{"compound": "Na4H3F", "space_group": "Pm-3m", "method": "PBEsol", "average high-frequency dielectric constant": 2.788, "directionally averaged long-wavelength refractive index": 1.670, "birefringence Δn (ne − no)": 0.000}
{"compound": "intermetallic CaScRh2(210) surface", "space_group": "Fm-3m, no. 225", "method": "r2SCAN", "workfunction [eV]": 3.20}
{"compound": "L12 LuAl3", "method": "r2SCAN", "net spin moment [Bohr magnetons per atom]": 0.00}
{"compound": "ordered CsSb0.5P0.5", "space_group": "P212121, no. 19", "method": "r2SCAN+rVV10", "principal EFG component Vzz at Sb [10²¹ V/m²]": -44.22, "asymmetry parameter of the electric field gradient at the antimony site": 0.47, "¹²¹Sb NQR frequency ν2 (±3/2 ↔ ±5/2) [MHz]": 167.5}